Calculated properties

[r2SCAN] Hf4CoGa (I422): electrons per atom (filled shells, Ga 4p) = 2.6, band centre from the Fermi level (filled shells, Ga 4p) = -2.68 eV